First-principles data

At the PBEsol level, O₅Sc₂Sn (No. 62) shows a conventional cell volume (Z = 4) of 475.2 Å³.